Mn<sub>2</sub>NiCuAs<sub>2</sub> (space group #115) / DFT (r2SCAN) / unit cell volume (6 atoms): 93.36 Å³
Na<sub>2</sub>PmAcTe<sub>4</sub> (space group #10) / r2SCAN+rVV10 / unit cell volume (8 atoms): 275.3 Å³
MgCdSi<sub>2</sub>P<sub>4</sub> (space group #82) / DFT (r2SCAN) / unit cell volume: 336.6 Å³ / number of formula units Z: 2 / volume per atom: 21.04 Å³
AuTaV<sub>2</sub>O<sub>8</sub> (space group #12) / r2SCAN+U / unit cell volume: 439.7 Å³ / number of atoms in the cell: 24
La<sub>4</sub>NiAu<sub>3</sub> (space group #25) / DFT (r2SCAN) / unit cell volume: 213.0 Å³ / number of atoms in the cell: 8
SrGe<sub>4</sub>N<sub>6</sub> (space group #8) / DFT (r2SCAN) / cell volume V (Z = 2): 300.5 Å³
Fe(IO<sub>3</sub>)<sub>3</sub> (space group #173) / DFT (r2SCAN) / conventional cell volume: 381.9 Å³ / number of formula units Z: 2
cubic Laves phase MgZn<sub>2</sub> / DFT (PBE) / volume of the unit cell: 401.2 Å³ / number of formula units Z: 8